With DFT (PBEsol), we obtain for the barium strontium zirconium oxide BaSrZr2O6 (space group I-42m) (remark: doubtful) a direction-averaged hole mass mh (harmonic mean) of 2.894 mₑ.
With r2SCAN meta-GGA, we obtain for Cd6RhO8 (space group Fm-3m) a maximum local magnetic moment of 0.53 μ_B, a Js of 0.06 T and a min(E_non-FM) − EFM of 5 meV per magnetic atom.
With r2SCAN+U+rVV10 shifted to the HSE06 gap, we obtain for NaFeCl5 (space group C2/c) a computed E_onset − Eg of 0.06 eV, a photon energy at which the direct absorption coefficient reaches 10 μm⁻¹ of 1.27 eV, a linear absorption coefficient (direct transitions, 589 nm) of 14 per μm and a theoretical maximum power conversion efficiency of a 0.5 μm thick solar cell from direct absorption of 31.4 %.
With r2SCAN+rVV10, we obtain for BaSiAs2 (space group I-42d) (at 300 K) a 50% thermal conductivity accumulation frequency of 46 cm⁻¹ and a 90% thermal conductivity accumulation frequency of 142 cm⁻¹.